| formula | symmetry | system | method | result | lab value |
|---|---|---|---|---|---|
| CsCuBr2 | C2/c | - | an optimally tuned hybrid (PBE-based, with a spin-orbit correction) | calculated excess of the least direct gap over the band gap, by the optimally tuned hybrid 0.00 eV | - |
| KAgF6 | R-3 | - | diffusion Monte Carlo on cohesion (with LDA's fixed nodes) | cohesive energy by diffusion Monte Carlo 2.28 eV per atom | - |
| GaAl3N4 | I-42m | - | PET-OMat-S (machine-learned potential) | volume 10.9 Å³/atom | - |
| LaPdAs (0001) | P63/mmc | - | r2SCAN+rVV10 | work function 2.21 eV | - |
| MgHgS2 | R3m | - | LDA | elastic constant C13 45.35 GPa; elastic constant C33 91.62 GPa; elastic constant C44 14.42 GPa; Poisson's ratio (Hill average) 0.379; longitudinal speed of sound in a polycrystal 4.084 km/s; transverse speed of sound in a polycrystal 1.805 km/s | - |
| CaTi2O5 (010) | Pmmn | 17.6 Å thick film | HSEsol | calculated band gap 4.45 eV | - |
| U2SiB | Pmn21 | - | the learned potential PET-OMATPES | height above the crystal of the lowest other structure found, in a learned potential at its own relaxed structures -8 meV per atom | - |
| ZnO | F-43m | -3% biaxial strain in the (111) plane | PBEsol | shear modulus (Hill average) 34.98 GPa; Young's modulus (Hill average) 98.05 GPa; energy relative to the unstrained cell 17.38 meV/atom; mean in-plane stress, positive in tension -7.141 GPa; Poisson's ratio (Hill average) 0.401 | unstrained ZnO (P63mc): shear modulus = 44.2 GPa, Young's modulus = 122 GPa (single crystal); unstrained ZnO (zincite, P63mc): Poisson's ratio = 0.357 |